Computed values

- MnOsSi₄ (P4/mmm): r2SCAN lowest zone-center optical phonon frequency (negative if imaginary) 94.73 1/cm
- Mo₃As (Pm3̄n): HSE06 lowest zone-center optical phonon frequency (negative if imaginary) 100.7 1/cm
- CsNaHgF6 (P3m1): r2SCAN lowest zone-center optical phonon frequency (negative if imaginary) -85.93 1/cm
- BeZn₂STe₂ (P6₃mc): PET-OMat-S+D3(BJ) (machine-learned potential) lowest zone-center optical phonon frequency (negative if imaginary) 26.03 1/cm, direction-averaged lattice contribution to the thermal conductivity at 300 K 7.878 W/mK, κ_L perpendicular to c at 300 K 9.035 W/mK, lattice thermal conductivity parallel to c (300 K) 5.565 W/mK, average lattice thermal conductivity of the isotopically pure crystal at 300 K 8.208 W/mK
- Li₂LaYSe₄ (P2/m): MACE-MPA-0 (machine-learned potential) lowest zone-center optical phonon frequency (negative if imaginary) 40.27 1/cm
- B₃PAsSb (P3m1), ε_biax = -1.5% in the (0001) plane: r2SCAN lowest zone-center optical phonon frequency (negative if imaginary) 107.8 1/cm, direction-averaged lattice contribution to the thermal conductivity at 300 K 221.0 W/mK, κ_L perpendicular to c at 300 K 274.2 W/mK, lattice thermal conductivity parallel to c (300 K) 114.8 W/mK, average lattice thermal conductivity of the isotopically pure crystal at 300 K 262.5 W/mK
- CdZn₃Se₂Te₂ (Pm), ε_biax = -3.6% in the (010) plane: PBEsol lowest zone-center optical phonon frequency (negative if imaginary) 34.01 1/cm
- TaRu₃In₂ (P4/mmm): PBEsol lowest zone-center optical phonon frequency (negative if imaginary) 82.03 1/cm
- BaLaNi₂As₂ (P3̄m1): r2SCAN lowest zone-center optical phonon frequency (negative if imaginary) 71.97 1/cm
- O (oxygen) (Cmcm), P = 6 GPa: r²SCAN+D3(BJ) lowest zone-center optical phonon frequency (negative if imaginary) 163.2 1/cm
- CsGeO6I (P312): PBEsol lowest zone-center optical phonon frequency (negative if imaginary) 53.49 1/cm, average high-frequency dielectric constant 3.165, polarization-averaged long-wavelength refractive index 1.779
- LuTaN₂O (Pmc2₁): HSE06 lowest zone-center optical phonon frequency (negative if imaginary) 75.37 1/cm